Q: What does r2SCAN give for SnNi14Mn [P4/mmm]?
A: The electronic density of states near the Fermi level (within about 0.4 eV) is 1.001 states/eV per atom, the spin polarisation in the vicinity of the Fermi level is -63.96 % and the largest local spin magnetic moment μ_spin is 3.723 μ_B.

Task: estimate the r2SCAN result for Rh2FeSe4 [C2/m].
Answer: average Bader charge of Fe 0.98 e, average Bader charge of Rh 0.31 e and average Bader charge of Se -0.40 e

Q: What does r2SCAN shifted to the HSE06 gap give for ordered Ba0.125Sr0.875TiO3 [Pm-3m]?
A: The energy at which direct absorption first reaches 10 per micrometre is 4.01 eV, the absorption coefficient at 589 nm from direct transitions is 0.00 per μm and the η_max of an ideal 0.5 μm thick solar cell (direct transitions only) is 0.6 %.

Q: What does r2SCAN give for ordered Mg0.5Hg0.25Zn0.25Se [I-42m]?
A: The incompressibility is 53 GPa.

Task: estimate the PBEsol with spin–orbit coupling result for B20 AlPt.
Answer: Tc (μ* = 0.10) 0.00 K and Tc (μ* = 0.16) 0.00 K

Q: What does r2SCAN give for K3GdP2O8 [P21/m]?
A: The formation energy per atom is -2.81 eV/atom.

Q: What does HSE06 with spin–orbit coupling give for positive charge carriers (holes) in Ge2Sb2S5 [P-3m1]?
A: The peak relaxation-time-normalized power factor at room temperature is 6.6 ×10¹⁰ W/(m K² s), the peak relaxation-time-normalized power factor at 600 K is 4.1 ×10¹⁰ W/(m K² s) and the peak relaxation-time-normalized power factor at 900 K is 6.4 ×10¹⁰ W/(m K² s).

Task: estimate the r2SCAN+rVV10 result for TiZnBaSe4 [P4/nbm].
Answer: √⟨u_c²⟩ of Ba at 298 K 0.165 Å, rms displacement of Ba perpendicular to c at 298 K 0.108 Å, √⟨u_c²⟩ of Zn at 298 K 0.091 Å, rms displacement of Zn perpendicular to c at 298 K 0.137 Å, √⟨u_c²⟩ of Ti at 298 K 0.088 Å and rms displacement of Ti perpendicular to c at 298 K 0.108 Å

Q: What does r2SCAN give for Nb3Ca13Si8O36 [P1]?
A: The saturation magnetization is 0.015 T.

Task: estimate the r2SCAN with spin–orbit coupling result for NbMn2Si [Fm-3m].
Answer: Mn orbital moment for magnetization along the a axis 0.008 μ_B, Nb orbital moment for magnetization along the a axis -0.019 μ_B and Si orbital moment for magnetization along the a axis 0.002 μ_B

Q: What does r2SCAN+rVV10 give for MgSrN [Cmcm] (remark: elastically unstable)?
A: The elastic constant C44 is 13.3 GPa, the elastic constant C55 is 42.4 GPa and the elastic constant C66 is -7.6 GPa.

Q: What does r2SCAN give for ordered YCu2Ga1.5Al0.5 [P-4m2]?
A: The width of the hyperbolic frequency range is 0.00 eV and the ⟨ε2^inter⟩ (800–2500 nm) is 29.